DFT results

| Formula | Space group | System | Theory | Remark | Result |
|---|---|---|---|---|---|
| monoclinic copper niobium oxide CuNb13O33 | C2/m | magnesium substituting for copper | HSE06 | By its imaginary polar vibration the perfect crystal would distort at 0 K, and these numbers are for the undistorted form | (+1/0) thermodynamic transition level above the valence band edge 1.97 eV; (+1/0) thermodynamic transition level below the conduction band edge 0.00 eV |
| Cu2BeSiTe4 | I-42m | - | HSE06+SOC | - | intrinsic a-axis thermopower at 300 K -168 uV/K; intrinsic a-axis thermopower at 600 K -157 uV/K; intrinsic a-axis thermopower at 900 K -111 uV/K; thermoelectric power of the undoped crystal parallel to the c axis at 300 K 34 uV/K; thermoelectric power of the undoped crystal parallel to the c axis at 600 K 85 uV/K; thermoelectric power of the undoped crystal parallel to the c axis at 900 K 151 uV/K |
| trigonal thallium silver cerium chloride TlAgCeCl6 | P-31c | - | r2SCAN+rVV10 | - | energy separation between the two highest valence bands 0.04 eV |
| melt-quenched amorphous silicon boron oxynitride (Si0.78B0.22O1.569N0.214) | - | - | r2SCAN | a learned potential made the glass | static relative permittivity ε_r 3.917 |
| rhombohedral indium chromium vanadium oxide In2CrVO6 | R3 | - | r2SCAN+U | - | elastic shear modulus 65.8 GPa; modulus of elasticity 177 GPa; Poisson's ratio ν 0.35; theoretical density 6.37 g cm⁻³; hydrostatic bulk modulus 190 GPa; universal anisotropy factor A_U 0.64 |
| Zr3Sn | Cmcm | - | r2SCAN | - | elastic stiffness constant C11 135 GPa; elastic stiffness constant C12 77.7 GPa; elastic stiffness constant C13 79.0 GPa; elastic stiffness constant C22 181 GPa; elastic stiffness constant C23 56.8 GPa; elastic stiffness constant C33 198 GPa |
| cubic intermetallic Ni7Cu | Fm-3m | - | r2SCAN | - | absorptive part of the interband relative permittivity at 3 eV 9.6; absorptive part of the interband relative permittivity at 5 eV 3.9 |
| Mg2TaN3 | C2/m | - | r2SCAN+SOC | - | intrinsic Seebeck coefficient at 900 K -378 uV/K |
| CrGeVO6 | P42nm | - | r2SCAN+U | - | hole effective mass in the ab plane 3.8 m_e; m_h* (∥ c) 14 m_e |
| tetragonal intermetallic TaPdPtCu | I-4m2 | - | r2SCAN | - | elastic stiffness constant C11 288 GPa; elastic stiffness constant C12 224 GPa; elastic stiffness constant C13 192 GPa; elastic stiffness constant C33 367 GPa; elastic stiffness constant C44 102 GPa; elastic stiffness constant C66 154 GPa |
| tetragonal yttrium ruthenium rhodium germanide YRuRhGe2 | I-4m2 | Mössbauer signal from 99Ru nuclei | r2SCAN | - | ruthenium isomer shift referenced to metallic ruthenium -0.47 mm/s; Ru quadrupole coupling constant -0.02 mm/s |
| rhombohedral ZrNBr | R-3m | at 300 K | r2SCAN+rVV10 | - | percentage ratio of third-order to harmonic forces under classical thermal sampling 12; percent of heat-carrying phonon scattering due to four-phonon processes 6; off-diagonal contribution to lattice thermal conductivity in percent 1 |